r2SCAN with HSE06 band edges predicts that a Hᵢ center in powellite (CaMoO₄) (at the defect's most favorable μ limit) has a formation energy with Fermi level in mid gap of 0.56 eV. r2SCAN meta-GGA predicts that CaMoRuP2 (I-4m2) has a wavelength (dip in reflectance) of 560 nm and a reflectance (dip in reflectance) of 40 %.